Calculated properties

Calculations on a neutral Zn vacancy (next to 4 Te) in Hg3Zn2SeTe4 [Imm2] (30-atom cell, from the pure elements) with TM (remark: doubtful: it includes the strain energy of another functional's geometry) yield a defect formation enthalpy ΔHf of 1.88 eV.
Calculations on triclinic C13H16I2N4O [No. 2] with r2SCAN+rVV10 yield a conduction-band effective mass of 5.50 m_0.